{"formula": "Nb2Ge", "sg": "I4/mmm", "xc": "r2SCAN meta-GGA", "unit cell volume (Z = 4) [Å³]": 206.9, "volume per atom [Å³]": 17.24}
{"formula": "trigonal Mn3As2", "sg": "P-3m1", "xc": "r2SCAN meta-GGA", "unit cell volume [Å³]": 92.95, "number of atoms in the cell": 5}